Simulation summary

[DFT-r2SCAN] Mg2PdGa2 intermetallic (C2/m): energy above hull = 28 meV/atom, cohesive energy = 3.05 eV/atom, states at Fermi level = 0.31 per eV per atom, unenhanced Sommerfeld coefficient = 3.65 mJ/(mol K²), density = 5.36 g/cm³
[DFT-r2SCAN] LaCu2Al3 (P6/mmm): energy above hull = 0.0 meV/atom, cohesive energy = 4.23 eV/atom, states at Fermi level = 0.30 per eV per atom, unenhanced Sommerfeld coefficient = 4.26 mJ/(mol K²), density = 5.45 g/cm³
[DFT-r2SCAN] Y3Mg2AgAu2In (Amm2): energy above hull = 0.0 meV/atom, cohesive energy = 3.77 eV/atom, states at Fermi level = 0.63 per eV per atom, unenhanced Sommerfeld coefficient = 13.41 mJ/(mol K²), density = 7.53 g/cm³, formation energy with spin-orbit coupling = -0.689 eV/atom
[DFT-r2SCAN] cobalt zinc gallium boride Co5Zn2GaB2 (P4/mbm): energy above hull = 68 meV/atom, cohesive energy = 4.29 eV/atom, states at Fermi level = 0.39 per eV per atom, unenhanced Sommerfeld coefficient = 9.1 mJ/(mol K²), density = 8.49 g/cm³
[DFT-r2SCAN] Pd4Pt5 intermetallic (Immm): energy above hull = 12 meV/atom, cohesive energy = 5.00 eV/atom, states at Fermi level = 1.86 per eV per atom, unenhanced Sommerfeld coefficient = 39.42 mJ/(mol K²), density = 17.12 g/cm³, formation energy with spin-orbit coupling = -0.030 eV/atom
[DFT-r2SCAN] CaIrPd intermetallic (Imma): energy above hull = 48 meV/atom, cohesive energy = 5.02 eV/atom, states at Fermi level = 0.48 per eV per atom, unenhanced Sommerfeld coefficient = 3.39 mJ/(mol K²), density = 10.3 g/cm³, formation energy with spin-orbit coupling = -0.583 eV/atom
[r2SCAN+rVV10] Y2InSe (R-3m): energy above hull = 42 meV/atom, cohesive energy = 4.82 eV/atom, states at Fermi level = 0.42 per eV per atom, unenhanced Sommerfeld coefficient = 4.00 mJ/(mol K²), density = 5.86 g/cm³
[r2SCAN+U] silver copper palladium fluoride AgCuPd2F8 (C2/m): energy above hull = 72 meV/atom, states at Fermi level = 0.48 per eV per atom, unenhanced Sommerfeld coefficient = 13.6 mJ/(mol K²), density = 5.47 g/cm³
[DFT-r2SCAN] zirconium nickel silicide ZrNi3Si2 (P6/mmm): energy above hull = 76 meV/atom, cohesive energy = 5.52 eV/atom, states at Fermi level = 0.34 per eV per atom, unenhanced Sommerfeld coefficient = 4.86 mJ/(mol K²), density = 6.94 g/cm³
[DFT-r2SCAN] Ca3MgNi14 (R3m): energy above hull = 0.0 meV/atom, cohesive energy = 4.17 eV/atom, states at Fermi level = 0.71 per eV per atom, unenhanced Sommerfeld coefficient = 30.1 mJ/(mol K²), density = 6.58 g/cm³
[DFT-r2SCAN] V3IrPt2 intermetallic (P4/mmm): energy above hull = 41 meV/atom, cohesive energy = 6.03 eV/atom, states at Fermi level = 0.67 per eV per atom, unenhanced Sommerfeld coefficient = 9.42 mJ/(mol K²), density = 14.49 g/cm³, formation energy with spin-orbit coupling = -0.610 eV/atom
[DFT-r2SCAN] Pt4Ge2Bi3 (C2/m): energy above hull = 111 meV/atom, cohesive energy = 4.40 eV/atom, states at Fermi level = 0.34 per eV per atom, unenhanced Sommerfeld coefficient = 7.20 mJ/(mol K²), density = 13.45 g/cm³, formation energy with spin-orbit coupling = -0.178 eV/atom
[DFT-r2SCAN] Fe6Ge2P (P-62m): energy above hull = 48 meV/atom, cohesive energy = 4.46 eV/atom, states at Fermi level = 0.50 per eV per atom, unenhanced Sommerfeld coefficient = 10.71 mJ/(mol K²), density = 7.88 g/cm³
[DFT-r2SCAN] bismuth vanadium sulfide Bi2V3S6 (P63/mcm): energy above hull = 55 meV/atom, cohesive energy = 4.20 eV/atom, states at Fermi level = 0.11 per eV per atom, unenhanced Sommerfeld coefficient = 2.9 mJ/(mol K²), density = 5.47 g/cm³, formation energy with spin-orbit coupling = -0.905 eV/atom
[DFT-r2SCAN] Nb4Zn5 intermetallic (I4/mmm): energy above hull = 112 meV/atom, cohesive energy = 3.77 eV/atom, states at Fermi level = 0.78 per eV per atom, unenhanced Sommerfeld coefficient = 16.56 mJ/(mol K²), density = 8.04 g/cm³
[r2SCAN+rVV10] La6RhBi2 intermetallic (P-62m): energy above hull = 41 meV/atom, cohesive energy = 4.81 eV/atom, states at Fermi level = 0.83 per eV per atom, unenhanced Sommerfeld coefficient = 17.73 mJ/(mol K²), density = 7.82 g/cm³, formation energy with spin-orbit coupling = -0.771 eV/atom